Simulation summary

compound  symmetry  theory  remark  result
Ir₂Pd₃RuSi₃  Imm2  r²SCAN  -  volume of the unit cell 507.0 Å³; number of formula units Z 4; volume per atom 14.08 Å³
LiMgO₁₆Sn₂Ta₃W  P1  r²SCAN  -  unit-cell volume (Z = 1) 274.3 Å³
Ruddlesden-Popper MnO₄Sr₂  -  SevenNet-0 (machine-learned potential)  not the ground state  volume of the conventional unit cell (Z = 2) 187.4 Å³
Ti4ZnInO2  P-6m2  rVV10+U  -  unit cell volume 115.4 Å³; number of formula units Z 1
BeCdPbS₄Zn  I4̄  WC  -  unit-cell volume 345.1 Å³; number of formula units Z 2
Cl₁₂MgPbZn₃  P312  rev-vdW-DF2  -  unit cell volume 398.5 Å³; number of atoms in the cell 17
inverse Heusler Fe₂GeRh  -  GGA-PBE  -  cell volume V 205.9 Å³; number of atoms in the cell 16
As₂MnO₆  P3̄1m  revPBE  -  cell volume V 100.9 Å³; number of formula units Z 1